ordered In₁.₅Al₀.₅O₃ (R-3, no. 148); HSE06 with spin-orbit coupling where it matters, at 300 K; electron density-of-states effective mass (HSE06) 0.26 mₑ